Task: estimate the r²SCAN+rVV10 result for AlCeSe4Tl (P21/m, #11).
Answer: n(Al 3p) per atom summed over filled states 1.7, n(Se 4p) per atom summed over filled states 4.5 and occupied Se 4p band center relative to the valence band maximum -2.23 eV